DFT-r2SCAN gives Ni3Co2Fe (#65) a V/N of 11 Å³/atom. r2SCAN+rVV10 predicts that Ga3AlSbP3 (Pm) has a V/N of 22 Å³/atom. DFT-HSE06 gives In6Ca4O13 (#45) a V/N of 14 Å³/atom. DFT-PBEsol predicts that Au2Si (#225) has a V/N of 18 Å³/atom. r2SCANh+SOC predicts that GaIn4P3Sb2 (#160) (+0.8% biaxial strain in the (11-20) plane) has a V/N of 28 Å³/atom. DFT-HSE06 predicts that SnCdSeO6 (#149) has a V/N of 12 Å³/atom. DFT-r2SCAN gives VSrSeO6 (#163) a V/N of 13 Å³/atom. GAM predicts that Si5Ge4Sn (Imm2) (at 6 GPa) has a V/N of 22 Å³/atom. DFT-r2SCAN gives SnSr4Te5 (#139) (+1.5% uniaxial strain along [001]) a V/N of 37 Å³/atom. DFT-r2SCAN predicts that YLi5O4 (#10) has a V/N of 10 Å³/atom. DFT-PBEsol gives Bi2FeSrO6 (#146) (+2% uniaxial strain along [0001]) a V/N of 15 Å³/atom. r2SCAN+D3(BJ) gives PdTeI2 (P21/m) (remark: doubtful: this method may have relaxed the cell to another structure than the given one) a V/N of 31 Å³/atom. DFT-r2SCAN gives Hf2MoIn (Fm-3m) a V/N of 20 Å³/atom. r2SCAN+U gives Cu2RhO6Se (#15) a V/N of 11 Å³/atom. PET-OMAD-S (machine-learned potential) predicts that WBaAs3 (#12) (at 4.5 GPa) has a V/N of 26 Å³/atom. WC predicts that GeTe2 (#43) has a V/N of 35 Å³/atom.